Simulation summary

We ran r2SCAN+U+rVV10 on Fe7Ge5O18 [P1] and found that its maximum longitudinal piezoelectric stress coefficient is 0.65 C/m2, its largest d33 over all crystal orientations is 4.58 pC/N, its largest shear component of the piezoelectric tensor dij is 13.3 pC/N, its dh is 0.8 pC/N and its maximum e31,f is 0.78 C/m2.